DFT results

Compound & Symmetry & Functional & Result \\
\hline
InGa$_{2}$Cl$_{7}$ & Pna2$_{1}$ & r2SCAN+rVV10 & cell volume per atom 27 Å3/atom \\
Co$_{5}$Ir & Amm2 & DFT-PBEsol & λ$_{ep}$ (minority spin) 0.51; minority-spin transport electron-phonon coupling constant 0.54 \\
KMnIrO$_{6}$ & P312 & DFT-r2SCAN & Néel temperature 168 K; mean-field critical temperature 326 K; Curie-Weiss temperature θ$_{CW}$ 319 K; total magnon bandwidth W$_{mag}$ 128 meV \\
P63/mmc Ti3Al(10-10) on P21212 As2SO6(001) & - & r2SCAN+rVV10 & minimum distance across the interface d$_{min}$ 1.92 angstrom; interface dipole potential -2.00 eV \\